Calculated properties

low quartz (SiO$_2$), defect pair of a substitutional boron impurity at the silicon site and a substitutional tin impurity at the silicon site | HSE | E$_{bind}$ (B$_\text{Si}^{×}$ + Sn$_\text{Si}^{×}$ ⇌ (B$_\text{Si}$–Sn$_\text{Si}$)$^{×}$, positive if bound) 0.37 eV
Si, tellurium-vacancy complex | HSE (remark: the host may rearrange around v_Si(-2)) | E$_{bind}$ (Te$_\text{Si}^{•}$ + Vac$_\text{Si}$′′ ⇌ (Te$_\text{Si}$–Vac$_\text{Si}$)′, positive if bound) 2.81 eV | E$_{bind}$ (Te$_\text{Si}^{×}$ + Vac$_\text{Si}$′′ ⇌ (Te$_\text{Si}$–Vac$_\text{Si}$)′′, positive if bound) 2.77 eV